DFT results

r2SCAN+rVV10 run on RbGdTe4 (P4/nbm) finished: Pugh ratio (K/G) = 1.61, speed of sound (longitudinal) = 3.08 km s⁻¹, transverse sound velocity = 1.79 km s⁻¹, mean acoustic wave velocity = 1.99 km s⁻¹, Debye temp. = 181 K, minimal lattice thermal conductivity (k_min) = 0.34 W/m·K
evGW0@r2SCAN run on ScAs3Se6 (R3m), on the lattice of ScSb3Se6 finished: calculated band gap = 0.76 eV
GGA-PBEsol run on (010)-oriented Mn3ReO6 surface (P2_1/c), 7.8 Å film (remark: not the ground state; doubtful) finished: net spin moment = 1.24 Bohr magnetons per atom
r²SCAN run on Na2AsH (I4mm) finished: in-plane electron effective mass m*_ab = 0.18 m0, m_e* along c = 0.37 m0
CHGNet 0.3.0 (machine-learned potential) run on CrFe3Te4 (P-43m) finished: cell volume per atom = 21.3 A^3/atom
r²SCAN run on BaFe2H6 (P6/mmm) finished: N_5d(E_F) of Ba in states/(eV·Ba atom) = 0.19, N_3d(E_F) of Fe in states/(eV·Fe atom) = 0.50, N_1s(E_F) of H in states/(eV·H atom) = 0.026
r²SCAN run on HfTiC (Pmmn) finished: product of resistivity and electron mean free path along the least favourable axis = 33.4 ×10⁻¹⁶ Ω m²
r2SCAN+rVV10 run on HgO2 (C2/m) finished: average on-site force constant of Hg = 200 N/m, average on-site force constant of O = 213 N/m
r²SCAN run on Ti3Ni12Sn (P4/mmm) finished: avg. Bader vol. (Ti) = 8.8 Å³, avg. Bader vol. (Ni) = 12.1 Å³, avg. Bader vol. (Sn) = 14.6 Å³
r²SCAN run on HfTi2AlN (Cmcm) finished: intraband plasma frequency = 3.77 eV, v_F,rms = 4.25 ×10⁵ m/s, product of resistivity and mean free path = 15.3 ×10⁻¹⁶ Ω m², lowest plasma frequency ω_p = 1.98 eV, maximum plasma frequency = 5.55 eV, electrical resistivity times electron mean free path (ρ·λ) for transport along the best axis = 7.45 ×10⁻¹⁶ Ω m²
r2SCAN+rVV10 run on W(110) in contact with rhenium diboride-structured ReB2(10−10) (remark: this method failed its lab check) finished: interface separation energy = 5.88 J/m2, adhesion work (no more than twice the surface energy of the metal) = 5.88 J/m2, contact angle = 60 degrees
r2SCAN with HSE06 band edges run on La2NBr2F (Ibam), F on N's site, in the growth that favours it most (remark: further charges may be stable) finished: energy of defect formation with the Fermi level at the gap centre = -2.22 eV